[vdW-DF] PdSe₄Sn in P2/m (remark: doubtful: it relaxed to a cell whose proportions differ from the given one's by over 8%): cell volume V (6 atoms) = 161.0 Å³
[PBEsol] Fe6PtPdNi2 in P4mm: volume of the unit cell (Z = 1) = 119.9 Å³
[optB86b-vdW] PbS₂Sn in Pmn2₁: volume of the unit cell = 204.6 Å³, number of formula units Z = 2
[r2SCAN] KLaAg6Sc3NbO12 in P312: conventional cell volume = 369.8 Å³, number of formula units Z = 1
[PBEsol] In2Sb2B3N7 in Imm2: unit-cell volume = 312.4 Å³, number of formula units Z = 2
[HSE06] CaMgRb₂Sb₂ in I4mm: unit cell volume (Z = 8) = 1807 Å³
[PBE] L10 CoPd: cell volume = 26.59 Å³, number of atoms in the cell = 2
[vdW-DF2] Ruddlesden-Popper Cd₂Cl₇Rb₃: volume of the conventional unit cell = 767.5 Å³, number of formula units Z = 2, volume per atom = 31.98 Å³
[PET-MAD-S 1.6 (machine-learned potential)] TaNbC2 in P-6: unit-cell volume (12 atoms) = 147.1 Å³
[MS0] Al5N3O3 in Pmm2: cell volume (11 atoms) = 124.4 Å³
[PBEsol] Al₄Rh₅Ti₃ in Pmm2: unit cell volume (12 atoms) = 171.1 Å³, volume per atom = 14.26 Å³
[r2SCAN] FeMnNi₂Sb₂ in P-4m2: cell volume V = 101.6 Å³, number of atoms in the cell = 6
[PBEsol] AlInN₂ in P3m1: unit cell volume = 51.62 Å³, number of atoms in the cell = 4, volume per atom = 12.90 Å³
[PBEsol] beta-tridymite O₂Si in P6₃/mmc: conventional cell volume (Z = 4) = 208.7 Å³
[MACE-MPA-0 (machine-learned potential)] ClCsI₂Sn in P4/mmm: unit cell volume = 223.2 Å³, number of atoms in the cell = 5
[r2SCAN+rVV10] AlSiTe in R-3m: unit cell volume (hexagonal axes, 18 atoms) = 488.8 Å³